| crystal | symmetry | method | remark | result |
|---|---|---|---|---|
| Sc2GaO4 | Immm, no. 71 | r²SCAN | - | magnetic moment per formula unit 0.00 μB |
| MgMn4O8 | R-3m, no. 166 | GGA-PBEsol | other calculations of this phase find no net moment | net moment per formula unit 10.00 μB |
| ZrMnSi2 | Immm, no. 71 | r²SCAN | - | total moment μ_tot 0.00 μB per formula unit |
| cubic K3Sb | Fm-3m, no. 225 | r2SCAN+rVV10 | - | total magnetic moment per formula unit 0.00 μB |
| ErCl3 | C2/m | optB86b-vdW | 4f moments left out | net moment 0.00 μB/formula unit |
| HoAl3 | P6_3/mmc, no. 194 | r²SCAN | 4f moments left out | net moment per formula unit 0.00 μB |
| Ca2NdMg4Ge4 | Immm | GGA-PBEsol | 4f moments left out | total magnetic moment per formula unit 0.00 μB |
| W2CoB2 | Immm | r2SCAN+rVV10 | - | net moment 0.00 μB/formula unit |
| Ni3Co3O8 | Pmm2, no. 25 | r2SCAN+U | - | total spin moment 1.00 μB/formula unit |
| Lu2Re3Si5 | P4/mnc, no. 128 | r²SCAN | - | total spin moment per formula unit 0.00 μB |
| Cu3Au-type VPt3 | - | r²SCAN | - | net magnetic moment 1.32 μB/formula unit |
| MnPtTe | R3m, no. 160 | HSE | - | magnetic moment 0.00 μB per formula unit |